According to r²SCAN, MgAuZn<sub>2</sub> [Pmmn] has an energy above hull of 25 meV/atom, a cohesive energy of 2.31 eV/atom, a states at Fermi level of 0.20 per eV per atom, an unenhanced Sommerfeld coefficient of 1.88 mJ/(mol K²), a density of 9.27 g/cm³ and a formation energy with spin-orbit coupling of -0.305 eV/atom.

At the r²SCAN level, HoPdBi [F-43m] shows a vibrational entropy (50 K) of 19.8 J/(mol K), a vibrational entropy (100 K) of 54.9 J/(mol K), a vibrational entropy (200 K) of 101.4 J/(mol K), a vibrational entropy (298 K) of 130.2 J/(mol K), a vibrational entropy (600 K) of 181.8 J/(mol K) and a vibrational entropy (1000 K) of 219.9 J/(mol K).